r2SCAN shifted to the HSE06 gap run on Cu3Ta7O19 [P6_3/m, No. 176] finished: calculated energy difference ΔE (absorption onset minus band gap) = 0.42 eV, optical absorption edge at 10 μm⁻¹ (direct transitions only) = 3.15 eV, direct absorption coefficient at 589 nm = 0.00 per μm, maximum theoretical PV efficiency for a 0.5-micrometer-thick absorber (direct absorption only) = 6.1 %
r2SCAN+rVV10 shifted to the HSE06 gap run on Rb2DyYTe4 [P2/m, No. 10] (remark: 4f levels left out) finished: calculated energy difference ΔE (absorption onset minus band gap) = 0.93 eV, optical absorption edge at 10 μm⁻¹ (direct transitions only) = 2.95 eV, direct absorption coefficient at 589 nm = 0.00 per μm, maximum theoretical PV efficiency for a 0.5-micrometer-thick absorber (direct absorption only) = 3.8 %
r2SCAN shifted to the HSE06 gap + SOC run on Rb2Sc2HfTe6 [C2/m] finished: calculated energy difference ΔE (absorption onset minus band gap) = 0.59 eV, optical absorption edge at 10 μm⁻¹ (direct transitions only) = 1.99 eV, direct absorption coefficient at 589 nm = 15 per μm, maximum theoretical PV efficiency for a 0.5-micrometer-thick absorber (direct absorption only) = 15.4 %
r2SCAN shifted to the HSE06 gap run on zinc titanium nitride [P3m1, No. 156] finished: calculated energy difference ΔE (absorption onset minus band gap) = 0.34 eV, optical absorption edge at 10 μm⁻¹ (direct transitions only) = 2.65 eV, direct absorption coefficient at 589 nm = 0.00 per μm, maximum theoretical PV efficiency for a 0.5-micrometer-thick absorber (direct absorption only) = 10.7 %
r2SCAN+rVV10 shifted to the HSE06 gap run on K2NbBr4Cl2 [C2/m, No. 12] finished: calculated energy difference ΔE (absorption onset minus band gap) = 0.22 eV, optical absorption edge at 10 μm⁻¹ (direct transitions only) = 3.02 eV, direct absorption coefficient at 589 nm = 0.10 per μm, maximum theoretical PV efficiency for a 0.5-micrometer-thick absorber (direct absorption only) = 7.8 %
r2SCAN+U shifted to the HSE06 gap run on Fe3Pa(BO3)4 [P1, No. 1] finished: calculated energy difference ΔE (absorption onset minus band gap) = 0.08 eV, optical absorption edge at 10 μm⁻¹ (direct transitions only) = 2.07 eV, maximum theoretical PV efficiency for a 0.5-micrometer-thick absorber (direct absorption only) = 27.3 %
r2SCAN+rVV10 shifted to the HSE06 gap run on Cs3Y3ZrSe8 [R-3m] finished: calculated energy difference ΔE (absorption onset minus band gap) = 0.28 eV, optical absorption edge at 10 μm⁻¹ (direct transitions only) = 3.05 eV, direct absorption coefficient at 589 nm = 0.00 per μm, maximum theoretical PV efficiency for a 0.5-micrometer-thick absorber (direct absorption only) = 12.1 %
r2SCAN+U shifted to the HSE06 gap run on Ba2TaVO6 [I4/mmm, No. 139] finished: calculated energy difference ΔE (absorption onset minus band gap) = 1.86 eV, optical absorption edge at 10 μm⁻¹ (direct transitions only) = 4.38 eV, direct absorption coefficient at 589 nm = 0.00 per μm, maximum theoretical PV efficiency for a 0.5-micrometer-thick absorber (direct absorption only) = 0.6 %
r2SCAN shifted to the HSE06 gap + SOC run on Bi2OS2 [Ibam, No. 72] finished: calculated energy difference ΔE (absorption onset minus band gap) = 0.29 eV, optical absorption edge at 10 μm⁻¹ (direct transitions only) = 1.98 eV, direct absorption coefficient at 589 nm = 16 per μm, maximum theoretical PV efficiency for a 0.5-micrometer-thick absorber (direct absorption only) = 22.2 %
r2SCAN+rVV10 shifted to the HSE06 gap run on CuIn5Te8 [C2] finished: calculated energy difference ΔE (absorption onset minus band gap) = 0.56 eV, optical absorption edge at 10 μm⁻¹ (direct transitions only) = 1.99 eV, direct absorption coefficient at 589 nm = 15 per μm, maximum theoretical PV efficiency for a 0.5-micrometer-thick absorber (direct absorption only) = 23.4 %
r2SCAN shifted to the HSE06 gap run on Ce2Te7O17Br2 [P2/c, No. 13] finished: calculated energy difference ΔE (absorption onset minus band gap) = 0.11 eV, optical absorption edge at 10 μm⁻¹ (direct transitions only) = 2.94 eV, direct absorption coefficient at 589 nm = 0.00 per μm, maximum theoretical PV efficiency for a 0.5-micrometer-thick absorber (direct absorption only) = 11.6 %
r2SCAN+rVV10 shifted to the HSE06 gap run on Fr2FeS2 [Ibam, No. 72] finished: calculated energy difference ΔE (absorption onset minus band gap) = 0.43 eV, optical absorption edge at 10 μm⁻¹ (direct transitions only) = 2.78 eV, direct absorption coefficient at 589 nm = 0.00 per μm, maximum theoretical PV efficiency for a 0.5-micrometer-thick absorber (direct absorption only) = 7.3 %